DFT results

PET-OMat-S (machine-learned potential) predicts that orthorhombic NbVO<sub>4</sub> [Cmmm] has a cell volume (12 atoms) of 139.5 Å³.